First-principles data

r²SCAN+U+rVV10 gives K₆Fe₃Br₁₄ in P1, triclinic an energy of formation of -1.38 eV/atom.
HSE06 gives MgZnS₂ in R3m, rhombohedral a net moment of 0.00 μB/atom.
r²SCAN with HSE06 band edges gives AlP(001) contacted by Os (remark: this method failed a lab check: a barrier's change between two contacts on one III–V crystal; this method failed a lab check: a barrier's change between two nitrides or other such compounds on Si or Ge) an electron barrier of 0.590 eV and a hole barrier of 1.67 eV.
SevenNet-l3i5 (machine-learned potential) gives Pt₄AuZn₃ in I4/mmm, tetragonal a volume of 15.2 Å³/atom.
r²SCAN+rVV10 gives a 2D sheet of In₂ZrSe₃ in P2₁/m, monoclinic (2 monolayers) a cleavage energy of 0.43 J/m2.
r²SCAN predicts that KMo₂P₃O₁₄ in P2₁, monoclinic has an energy of formation of -2.26 eV/atom.
MACE-MPA-0 (machine-learned potential) predicts that Hg₅S₄Te in I4̄, tetragonal (remark: without LO-TO splitting) has a top optical phonon of 234 cm-1.
HSE06 predicts that MgLa₂Zn in P4/mmm, tetragonal has an energy of formation of -0.26 eV/atom.
Boltzmann equation in r²SCAN gives BaSr2O3 in P-3m1 a share of the lattice thermal conductivity that is tunnelling between modes at 300 K by the Boltzmann equation in r2SCAN of 6.23 %, a ratio of the best direction's lattice thermal conductivity to the worst's at 300 K by the Boltzmann equation in r2SCAN of 1.02, a lattice thermal conductivity in its worst direction at 300 K by the Boltzmann equation in r2SCAN of 4.15 W/(m K), a mean width of the phonons, as a share of their frequency, in r2SCAN at 300 K of 3.8 % and a mean lattice thermal conductivity in r2SCAN at 300 K of 4.21 W/(m K).
HSE06 predicts that NaLaMgH₆ in P3, trigonal has a calculated least direct gap of 4.39 eV and a calculated band gap with spin-orbit coupling of 4.11 eV.
r²SCAN gives SrPdPuSe₃ in Cmcm, orthorhombic a volume of 24.9 Å³/atom.
r²SCAN predicts that Al₄CO₄ (aluminium tetraoxycarbide) in Cmc2₁, orthorhombic has a thermal pressure at 300 K (a) of 1.1 MPa/K, a thermal pressure at 300 K (b) of 0.59 MPa/K and a thermal pressure at 300 K (c) of 0.77 MPa/K.